DFT results

[PET-OMat-S (machine-learned potential)] beta-Nb2C (P-31m): volume of the conventional unit cell = 128.4 Å³, number of formula units Z = 3
[DFT-LDA] chalcopyrite GaAgSe2 (No. 122): volume of the unit cell (Z = 4) = 380.4 Å³